Computed values

Task: estimate the PBEsol result for low-temperature orthorhombic La2NiO4.
Answer: conventional cell volume 362.5 Å³ and number of atoms in the cell 28